First-principles data

[Boltzmann equation in r2SCAN] monoclinic Hg₃Sb₄Sr₃ (space group P2/m) (remark: without scattering by electrons; metallic, and in good metals electrons carry most of the heat; the lattice part leaves out scattering by electrons, so may be too high): ratio of largest to smallest principal lattice thermal conductivity at room temperature from the phonon Boltzmann equation at the r²SCAN level = 1.94, lattice thermal conductivity along the least conductive direction at room temperature (BTE, r2SCAN) = 0.32 W m⁻¹ K⁻¹, direction-averaged lattice contribution to the thermal conductivity at room temperature from Boltzmann transport theory at the r2SCAN level = 0.43 W m⁻¹ K⁻¹
[Boltzmann equation in r2SCAN] tetragonal zinc cobaltite (ZnCo₂O₄) (space group P4₁22) (remark: without scattering by spins): ratio of largest to smallest principal lattice thermal conductivity at room temperature from the phonon Boltzmann equation at the r²SCAN level = 1.09, lattice thermal conductivity along the least conductive direction at room temperature (BTE, r2SCAN) = 15.02 W m⁻¹ K⁻¹, direction-averaged lattice contribution to the thermal conductivity at room temperature from Boltzmann transport theory at the r2SCAN level = 15.45 W m⁻¹ K⁻¹